DFT results

Formula  Space group  Method  Result
Ga2Pt2ScZn  P-3m1  r2SCAN  NN Pt–Ga separation 2.50 Å; NN Zn–Ga separation 2.85 Å; NN Sc–Pt separation 2.96 Å
BrN3Sc4  P6_3/mmc  r²SCAN+rVV10  magnetic moment per atom 0.00 μ_B/atom